Q: What does r²SCAN give for Sr3Pd2Zn (space group Pnma)?
A: The nearest neighbours (Pd–Zn) is 2.55 Å, the nearest neighbours (Sr–Pd) is 3.12 Å and the nearest neighbours (Sr–Zn) is 3.18 Å.

Q: What does r²SCAN+U give for NaBiCu2O4 (space group P4/nmm)?
A: The nearest neighbours (Cu–O) is 1.95 Å, the nearest neighbours (Bi–O) is 2.17 Å and the nearest neighbours (Na–O) is 2.28 Å.

Q: What does r²SCAN give for Sc2Cu3Al5 (space group Cmc21)?
A: The nearest neighbours (Cu–Al) is 2.43 Å, the nearest neighbours (Sc–Cu) is 2.70 Å and the nearest neighbours (Sc–Al) is 2.89 Å.

Q: What does r²SCAN give for La2Fe17C2 (space group C2/m)?
A: The nearest neighbours (Fe–C) is 1.89 Å, the nearest neighbours (Fe–Fe) is 2.40 Å and the nearest neighbours (La–C) is 2.63 Å.

Q: What does r²SCAN+rVV10 give for Rb3La2NdS6 (space group C2/m)?
A: The nearest neighbours (Nd–S) is 2.87 Å, the nearest neighbours (La–S) is 2.91 Å and the nearest neighbours (Rb–S) is 3.34 Å.

Q: What does r²SCAN give for V3Ga2N (space group P4132)?
A: The nearest neighbours (V–N) is 2.05 Å and the nearest neighbours (Ga–Ga) is 2.43 Å.

Task: estimate the r²SCAN result for MgZr2Pd2Zn2 (space group C2/m).
Answer: nearest neighbours (Zn–Zn) 2.47 Å, nearest neighbours (Pd–Zn) 2.57 Å, nearest neighbours (Mg–Zn) 2.65 Å and nearest neighbours (Zr–Pd) 2.78 Å

Task: estimate the r²SCAN result for D03-ordered CrFe3.
Answer: nearest neighbours (Cr–Fe) 2.49 Å and nearest neighbours (Fe–Fe) 2.49 Å

Task: estimate the r²SCAN+rVV10 result for RbBiBe2Cl8 (space group R-3).
Answer: nearest neighbours (Be–Cl) 1.93 Å, nearest neighbours (Bi–Cl) 2.73 Å and nearest neighbours (Rb–Cl) 3.53 Å

Task: estimate the r²SCAN+rVV10 result for Cs2PtBr4Cl2 (space group I4/mmm).
Answer: nearest neighbours (Pt–Cl) 2.34 Å, nearest neighbours (Pt–Br) 2.49 Å and nearest neighbours (Cs–Cl) 3.68 Å

Q: What does r²SCAN give for Sc2HfPt3 (space group Immm)?
A: The nearest neighbours (Hf–Pt) is 2.72 Å and the nearest neighbours (Sc–Pt) is 2.74 Å.

Task: estimate the r²SCAN result for YbAgGe (space group P-62m).
Answer: nearest neighbours (Ag–Ge) 2.73 Å and nearest neighbours (Yb–Ge) 3.00 Å

Q: What does r²SCAN give for PbC4N6 (space group Pnma)?
A: The nearest neighbours (C–N) is 1.17 Å and the nearest neighbours (Pb–N) is 2.65 Å.

Task: estimate the r²SCAN result for Sr12Au6In (space group Im-3).
Answer: nearest neighbours (Au–Au) 2.83 Å, nearest neighbours (Sr–Au) 3.09 Å and nearest neighbours (Sr–In) 3.91 Å

Q: What does r²SCAN give for ScAg2Au8 (space group C2/m)?
A: The nearest neighbours (Ag–Au) is 2.89 Å, the nearest neighbours (Au–Au) is 2.89 Å and the nearest neighbours (Sc–Au) is 2.89 Å.

Task: estimate the r²SCAN result for Li3ScP2 (space group P-3m1).
Answer: nearest neighbours (Li–P) 2.40 Å, nearest neighbours (Li–Li) 2.51 Å and nearest neighbours (Sc–P) 2.77 Å